First-principles data

At the PBEsol level, InAl<sub>2</sub>As<sub>2</sub>Sb (I-4m2) shows a v<sub>t</sub> (polycrystal) of 2.611 km s⁻¹ and a Debye temperature (elastic) of 289.8 K.

At the PET-OMAD-S (machine-learned potential) level, La<sub>6</sub>AlInN<sub>2</sub> (Fm-3m) shows a v<sub>t</sub> (polycrystal) of 2.195 km s⁻¹ and a Debye temperature (elastic) of 245.6 K.